Calculated properties

Q: What does r2SCAN+rVV10 with HSE06 band edges give for rhombohedral CaCN₂(11-20)/tetragonal AgInSe₂(101)?
A: The VBM of the film relative to the substrate is -1.07 eV and the CBM of the film relative to the substrate is 2.90 eV.

Q: What does r2SCAN+rVV10 with HSE06 band edges give for TiO₂(110) (P4₂/mnm)/rhombohedral TeO₃(12-32)?
A: The VBM of the film relative to the substrate is 0.224 eV and the CBM of the film relative to the substrate is 0.452 eV.

Task: estimate the r2SCAN+rVV10 with HSE06 band edges result for hexagonal AgCoO₂(0001)/monoclinic SnNb₂O₆(100).
Answer: VBM of the film relative to the substrate 0.491 eV and CBM of the film relative to the substrate 0.805 eV

Q: What does r2SCAN+rVV10 with HSE06 band edges give for cubic InSb(100)/monoclinic Ag₂SiS₃(001)?
A: The VBM of the film relative to the substrate is 1.62 eV and the CBM of the film relative to the substrate is -0.80 eV.

Task: estimate the r2SCAN+rVV10 with HSE06 band edges result for hexagonal CaIn₂P₂(0001)/cubic GaAs(111)A, lattice match 3.
Answer: VBM of the film relative to the substrate 0.399 eV and CBM of the film relative to the substrate 0.235 eV

Q: What does r2SCAN+rVV10 with HSE06 band edges give for tetragonal AgYTe₂(101)/SnSe(100) (Pnma), lattice match 2?
A: The VBM of the film relative to the substrate is -0.763 eV and the CBM of the film relative to the substrate is -0.309 eV.

Q: What does r2SCAN+rVV10 with HSE06 band edges give for cubic YN(100)/tetragonal Ga₂AsP(001) [zincblende (100)]?
A: The VBM of the film relative to the substrate is -0.967 eV and the CBM of the film relative to the substrate is -1.66 eV.

Q: What does r2SCAN+rVV10 with HSE06 band edges give for rhombohedral TlBiS₂(0001)/tetragonal CuInSe₂(101)?
A: The VBM of the film relative to the substrate is 0.965 eV and the CBM of the film relative to the substrate is 0.620 eV.

Q: What does r2SCAN+rVV10 with HSE06 band edges give for I-42d SiO2(001) on R-3m NaScO2(10-14)?
A: The VBM of the film relative to the substrate is -2.29 eV and the CBM of the film relative to the substrate is -0.25 eV.

Task: estimate the r2SCAN+rVV10 with HSE06 band edges result for Fm-3m Li3Sb(110) on F-43m YPtSb(110).
Answer: VBM of the film relative to the substrate -0.540 eV and CBM of the film relative to the substrate -0.154 eV

Q: What does hybrid DFT (HSE06) give for I-42d CuInS2(110) on Fd-3m Ge(110) (remark: not checked against measurements)?
A: The VBM of the film relative to the substrate is -1.00 eV and the CBM of the film relative to the substrate is -0.52 eV.

Q: What does r2SCAN+rVV10 with HSE06 band edges give for hexagonal AlN(11-20)/tetragonal CaMoO₄(001)?
A: The VBM of the film relative to the substrate is 1.73 eV and the CBM of the film relative to the substrate is 2.56 eV.

Task: estimate the r2SCAN+rVV10 with HSE06 band edges result for orthorhombic LaYO₃(110)/trigonal BaMg₂As₂(0001).
Answer: VBM of the film relative to the substrate -2.57 eV and CBM of the film relative to the substrate 2.21 eV

Q: What does r2SCAN+rVV10 with HSE06 band edges give for I41/a BaMoO4(001) on F-43m GaAs(110), fit 2?
A: The VBM of the film relative to the substrate is -4.03 eV and the CBM of the film relative to the substrate is 0.186 eV.

Q: What does r2SCAN+rVV10 with HSE06 band edges give for F-43m GaP(110) on Pnma LaGaO3(001)?
A: The VBM of the film relative to the substrate is 3.30 eV and the CBM of the film relative to the substrate is 0.01 eV.

Task: estimate the r2SCAN+rVV10 with HSE06 band edges result for tetragonal AlInP₂(100) [zincblende (110)]/monoclinic BaTi₂O₅(10-1).
Answer: VBM of the film relative to the substrate 2.53 eV and CBM of the film relative to the substrate 1.15 eV

Task: estimate the r2SCAN+rVV10 with HSE06 band edges result for tetragonal CaCrO₄(100)/rhombohedral Ca₂PI(0001).
Answer: VBM of the film relative to the substrate -2.90 eV and CBM of the film relative to the substrate -1.66 eV

Task: estimate the r2SCAN+rVV10 with HSE06 band edges result for orthorhombic AlGaN₂(100) [wurtzite (11-20)]/cubic BeTe(110).
Answer: VBM of the film relative to the substrate -1.82 eV and CBM of the film relative to the substrate 0.19 eV

Q: What does r2SCAN+rVV10 with HSE06 band edges give for monoclinic GaTe(20-1)/tetragonal AlInAs₂(001) [zincblende (100)]?
A: The VBM of the film relative to the substrate is -0.38 eV and the CBM of the film relative to the substrate is -0.12 eV.

Q: What does r2SCAN+rVV10 with HSE06 band edges give for orthorhombic ZnSb(001)/cubic KBr(100)?
A: The VBM of the film relative to the substrate is 2.56 eV and the CBM of the film relative to the substrate is -2.30 eV.

Task: estimate the r2SCAN+rVV10 result for tetragonal CuInS₂(110)/cubic CuBr(110) (remark: not checked against measurements).
Answer: VBM of the film relative to the substrate -0.36 eV and CBM of the film relative to the substrate -0.87 eV

Q: What does r2SCAN+rVV10 with HSE06 band edges give for hexagonal BN(0001)/rhombohedral MgTiO₃(0001)?
A: The VBM of the film relative to the substrate is -0.419 eV and the CBM of the film relative to the substrate is -0.168 eV.

Task: estimate the r2SCAN+rVV10 with HSE06 band edges result for monoclinic ZrSe₃(001)/cubic SiGe(110).
Answer: VBM of the film relative to the substrate -0.419 eV and CBM of the film relative to the substrate -0.480 eV

Q: What does r2SCAN+rVV10 with HSE06 band edges give for cubic Li₂S(111)/cubic Na₂Se(111)?
A: The VBM of the film relative to the substrate is -0.58 eV and the CBM of the film relative to the substrate is 0.80 eV.

Q: What does r2SCAN+rVV10 with HSE06 band edges give for I4/mmm CsAuCl3(112) on Fd-3m La2Zr2O7(110)?
A: The VBM of the film relative to the substrate is 0.77 eV and the CBM of the film relative to the substrate is -3.93 eV.

Q: What does r2SCAN+rVV10 give for I-42d ZnGeAs2(101) on I-42d ZnSiAs2(101), fit 2 (remark: not checked against measurements)?
A: The VBM of the film relative to the substrate is 0.23 eV and the CBM of the film relative to the substrate is -0.50 eV.

Q: What does r2SCAN+rVV10 with dielectric-dependent hybrid r2SCAN band edges give for Fd-3m Ge(110) on I-42d AgInS2(110) (remark: not checked against measurements)?
A: The VBM of the film relative to the substrate is 1.48 eV and the CBM of the film relative to the substrate is 0.34 eV.

Task: estimate the r2SCAN+rVV10 with HSE06 band edges result for I4/m XeIF7(112) on F-43m InAs(110).
Answer: VBM of the film relative to the substrate -2.90 eV and CBM of the film relative to the substrate 1.50 eV

Q: What does r2SCAN+rVV10 with HSE06 band edges give for F-43m CdSe(110) on Pbcn MgTe2O5(001)?
A: The VBM of the film relative to the substrate is -0.252 eV and the CBM of the film relative to the substrate is -2.13 eV.

Q: What does r2SCAN+rVV10 with HSE06 band edges give for orthorhombic MoO₃(100)/rhombohedral Bi₂Te₃(0001)?
A: The VBM of the film relative to the substrate is -2.50 eV.

Q: What does r2SCAN+rVV10 with HSE06 band edges give for orthorhombic GeSe(100)/orthorhombic Sr₃P₄(010)?
A: The VBM of the film relative to the substrate is 0.26 eV and the CBM of the film relative to the substrate is 0.09 eV.

Task: estimate the r2SCAN+rVV10 with HSE06 band edges result for hexagonal MoSe₂(0001)/tetragonal KGa₃(110).
Answer: VBM of the film relative to the substrate -0.89 eV and CBM of the film relative to the substrate -0.01 eV